## BaCa2Bi2 [P-3m1]
DFT (r2SCAN) results
conventional cell volume: 204.3 Å³
number of atoms in the cell: 5
volume per atom: 40.85 Å³

## magnesium oxide [P6_3/mmc, No. 194]
r2SCAN+rVV10 results
conventional cell volume: 148.3 Å³
number of formula units Z: 8

## BaSiH2 [Pnma, No. 62]
DFT (r2SCAN) results
conventional cell volume (16 atoms): 297.4 Å³

## LaRuSn3 [I4mm, No. 107]
r2SCAN+SOC results
conventional cell volume (10 atoms): 251.5 Å³

## LiSc3C4 [Immm, No. 71]
DFT (r2SCAN) results
conventional cell volume: 186.9 Å³
number of formula units Z: 2
volume per atom: 11.68 Å³

## beta-FeSe [P4/nmm]
RPBE results
conventional cell volume (Z = 2): 112.0 Å³

## Th2Pd [I4/mcm, No. 140]
DFT (r2SCAN) results
conventional cell volume (12 atoms): 319.6 Å³

## fcc argon [Fm-3m, No. 225]
PET-OMat-S+D3(BJ) (machine-learned potential) results
conventional cell volume: 156.6 Å³
number of atoms in the cell: 4

## TiAuAl [P6_3/mmc, No. 194]
DFT (r2SCAN) results
conventional cell volume: 98.22 Å³
number of formula units Z: 2

## Tl4SeIF [P2_1/m, No. 11]
r2SCAN+rVV10 results
conventional cell volume: 425.2 Å³
number of formula units Z: 2

## Cs3YBr6 [Fm-3m, No. 225]
PET-OMAD-S+D3(BJ) (machine-learned potential) results
conventional cell volume (40 atoms): 1711 Å³

## MgZnSe2 [P3m1]
PBEsol+D3 results
conventional cell volume (4 atoms): 96.41 Å³

## rhombohedral CsGeCl3 [R3m]
r2SCAN+rVV10 results
conventional cell volume (hexagonal axes): 461.6 Å³
number of formula units Z: 3

## Pd2Al3Sn [Pn-3m, No. 224]
DFT-PBEsol results
conventional cell volume (12 atoms): 218.5 Å³

## Ga2AlAs2Sb [Imm2, No. 44]
DFT-PBEsol results
conventional cell volume: 296.8 Å³
number of formula units Z: 2

## LaGaSe2 [Pmn21]
TM results
conventional cell volume: 194.6 Å³
number of formula units Z: 2

## CuAlSTe [I2_12_12_1, No. 24]
DFT-PBEsol results
conventional cell volume: 354.8 Å³
number of formula units Z: 4

## Mn2Rh3Sn [Cmmm, No. 65]
DFT (r2SCAN) results
conventional cell volume (24 atoms): 357.6 Å³

## Ag3In4Sn [P4mm, No. 99]
DFT (r2SCAN) results
conventional cell volume (8 atoms): 177.1 Å³
volume per atom: 22.14 Å³

## Tl2O6BrCl [R3m, No. 160]
DFT-PBEsol results
conventional cell volume (hexagonal axes): 522.2 Å³
number of formula units Z: 3

## Sr2AlGeP [P2_1/m, No. 11]
DFT (r2SCAN) results
conventional cell volume (Z = 2): 287.8 Å³

## ordered Ga0.5Al0.5Sb [P-4m2, No. 115]
revTPSS results
conventional cell volume (4 atoms): 116.4 Å³

## ZrF4·3H2O [P2_1/c, No. 14]
r2SCAN+rVV10 results
conventional cell volume: 511.8 Å³
number of atoms in the cell: 56

## MgHg4SeTe4 [Imm2, No. 44]
DFT (LDA) results
conventional cell volume: 647.4 Å³
number of formula units Z: 2

## β-molybdenum diboride [R-3m, No. 166]
DFT (r2SCAN) results
conventional cell volume (hexagonal axes, 18 atoms): 164.1 Å³
volume per atom: 9.119 Å³

## TaCoCu [Imma, No. 74]
EAM (force field) results
conventional cell volume: 158.0 Å³
number of atoms in the cell: 12
volume per atom: 13.16 Å³

## iridium
HSEsol results
conventional cell volume (4 atoms): 54.96 Å³

## Pb4O2TeSe [Amm2, No. 38]
MACE-MPA-0 (machine-learned potential) results
conventional cell volume (Z = 2): 429.8 Å³

## NiAu2 [I4/mmm, No. 139]
DFT (r2SCAN) results
conventional cell volume: 91.92 Å³
number of formula units Z: 2

## Nb6PtGa [Pm-3, No. 200]
hybrid DFT (HSE06) results
conventional cell volume (8 atoms): 136.6 Å³
volume per atom: 17.07 Å³

## tetragonal molybdenum monoboride
MACE-MPA-0 (machine-learned potential) results
conventional cell volume: 166.4 Å³
number of formula units Z: 8

## Ni2Sc2O5 [P-3, No. 147]
r2SCAN+U results
conventional cell volume: 289.4 Å³
number of formula units Z: 3